## BaCa$_2$Au (space group Immm, orthorhombic)
r²SCAN results
unit cell volume: 297.5 Å³
number of atoms in the cell: 8

## Al$_2$PAs (space group P3m1, trigonal)
GGA-PBE results
unit-cell volume (4 atoms): 88.55 Å³

## Ba$_2$Bi$_2$S$_5$ (space group C2/m, monoclinic)
HSE results
unit cell volume (18 atoms): 541.4 Å³

## K$_3$Na$_5$S$_4$ (space group P$\bar{4}$3m, cubic)
LDA results
unit-cell volume: 304.3 Å³
number of atoms in the cell: 12

## SrCaSi$_2$N$_4$ (space group I$\bar{4}$, tetragonal)
r²SCAN results
unit cell volume: 201.4 Å³
number of atoms in the cell: 16
volume per atom: 12.59 Å³

## Pb$_2$Cd$_2$SeTe$_3$ (space group Pmm2, orthorhombic)
GGA-PBEsol results
cell volume: 231.6 Å³
number of formula units Z: 1

## HfGaTl2 (space group Fmmm)
SevenNet-0 (machine-learned potential) results
cell volume (16 atoms): 359.9 Å³

## CrTiSbO$_6$ (space group P4$_2$nm, tetragonal)
r²SCAN results
unit-cell volume (Z = 2): 192.2 Å³

## Fe$_2$Ir (space group Cmcm, orthorhombic)
GGA-PBEsol results
remark: not the ground state; doubtful
unit cell volume: 137.7 Å³
number of atoms in the cell: 12

## anatase TiO$_2$
LDA results
unit cell volume: 132.3 Å³
number of atoms in the cell: 12

## ZrPtS$_3$Te (space group P3m1, trigonal)
optB88-vdW results
volume of the conventional unit cell: 139.8 Å³
number of formula units Z: 1

## RePd2PtO6 (space group Cmmm)
PET-OMat-S (machine-learned potential) results
remark: doubtful: it relaxed to a cell whose proportions differ from the given one's by over 8%
conventional cell volume: 232.7 Å³
number of atoms in the cell: 20

## HfTi$_2$Cr$_2$N$_5$ (space group R3m, rhombohedral)
r²SCAN results
unit cell volume (hexagonal axes, Z = 3): 292.5 Å³
volume per atom: 9.749 Å³

## Sr3PtN2S2 (space group P-4m2)
r²SCAN results
conventional cell volume (Z = 2): 336.3 Å³
volume per atom: 21.02 Å³

## KLiCdS2 (space group C2/m)
r2SCAN50+SOC results
cell volume V (Z = 4): 489.3 Å³
volume per atom: 24.46 Å³

## Cu$_2$InGaTe$_4$ (space group I$\bar{4}$2m, tetragonal)
r²SCAN results
volume of the unit cell (16 atoms): 460.7 Å³